Calculations on BaMg2Pb3S6 (C2/m, No. 12) with DFT (PBEsol) yield a unit cell volume (Z = 2) of 575.1 Å³.
Calculations on MgSc3Zn (Cmcm, No. 63) with PET-OMat-S (machine-learned potential) yield a unit cell volume (20 atoms) of 433.8 Å³ and a volume per atom of 21.69 Å³.
Calculations on Mg2PtZn (P4/mmm, No. 123) with DFT (PBEsol) yield a unit cell volume of 63.94 Å³ and a number of atoms in the cell of 4.
Calculations on MgRu (C222_1, No. 20) with r2SCAN meta-GGA yield a unit cell volume (Z = 20) of 637.2 Å³ and a volume per atom of 15.93 Å³.
With SevenNet-0 (machine-learned potential), we obtain for ordered Hf0.5Zr0.5O2 (P2_1/c, No. 14) a unit cell volume of 156.3 Å³, a number of atoms in the cell of 12 and a volume per atom of 13.03 Å³.
Calculations on RbLaF4 (I41/amd) with DFT (PBEsol) yield a unit cell volume (Z = 4) of 426.0 Å³ and a volume per atom of 17.75 Å³.
Calculations on Sc3In2N5 (Immm, No. 71) with DFT (PBEsol) yield a unit cell volume of 234.4 Å³ and a number of formula units Z of 2.
With r2SCAN meta-GGA, we obtain for Ca3RhBi3 (C2/m, No. 12) a unit cell volume of 873.9 Å³, a number of formula units Z of 4 and a volume per atom of 31.21 Å³.
Calculations on KSrBi (P4/nmm) with SG4 yield a unit cell volume of 270.4 Å³ and a number of formula units Z of 2.
With SevenNet-l3i5 (machine-learned potential), we obtain for Pb4Sn2S2TeSe3 (Cm, No. 8) a unit cell volume (24 atoms) of 699.6 Å³.
With rev-vdW-DF2, we obtain for TaSn4S8Se2 (P3m1, No. 156) a unit cell volume of 342.2 Å³ and a number of atoms in the cell of 15.
With r2SCAN0, we obtain for Mg7PdSc16O32 (P-43m, No. 215) a unit cell volume (Z = 1) of 667.0 Å³.